First-principles data

Sc4NiRh2Pt (R-3m) was studied in r²SCAN, where its logarithmic derivative of the magnetic moment with respect to volume equals 4.16 and its bulk modulus under hydrostatic loading equals 140 GPa.
Ta2VSe2S4 (R3m) was studied in r2SCAN+rVV10, where its logarithmic derivative of the magnetic moment with respect to volume equals 0.61 and its bulk modulus under hydrostatic loading equals 37.5 GPa.
Within r²SCAN, Tm2Fe3Si5 (P4/mnc) (remark: 4f moments left out) is found to have a logarithmic derivative of the magnetic moment with respect to volume of 7.47 and a bulk modulus under hydrostatic loading of 146 GPa.
Within r²SCAN, V5Fe4P4 (I4/m) is found to have a logarithmic derivative of the magnetic moment with respect to volume of 1.53 and a bulk modulus under hydrostatic loading of 190 GPa.
La4Ga3Sn (Pmm2) was studied in r²SCAN, where its logarithmic derivative of the magnetic moment with respect to volume equals 0.30 and its bulk modulus under hydrostatic loading equals 53.3 GPa.
EuCuSn2 (Cmcm) was studied in r²SCAN, where its logarithmic derivative of the magnetic moment with respect to volume equals 0.03 and its bulk modulus under hydrostatic loading equals 57.2 GPa.
Within r²SCAN, TiCoSn (Pnma) is found to have a logarithmic derivative of the magnetic moment with respect to volume of 1.48 and a bulk modulus under hydrostatic loading of 106 GPa.
Within r2SCAN+U, Bi2CoSbO8 (Cmmm) is found to have a logarithmic derivative of the magnetic moment with respect to volume of 0.03 and a bulk modulus under hydrostatic loading of 162 GPa.
Mn6Co5Ge (Cmmm) was studied in r²SCAN, where its logarithmic derivative of the magnetic moment with respect to volume equals 1.07 and its bulk modulus under hydrostatic loading equals 108 GPa.
Within r2SCAN+rVV10, Ba6PS4 (Cmcm) is found to have a logarithmic derivative of the magnetic moment with respect to volume of 0.99 and a bulk modulus under hydrostatic loading of 36.8 GPa.
HfNi4Rh (F-43m) was studied in r²SCAN, where its logarithmic derivative of the magnetic moment with respect to volume equals 1.89 and its bulk modulus under hydrostatic loading equals 218 GPa.
Within r²SCAN, ordered Hf0.25Ti0.75Zn (P4/mmm) is found to have a logarithmic derivative of the magnetic moment with respect to volume of 20.0 and a bulk modulus under hydrostatic loading of 121 GPa.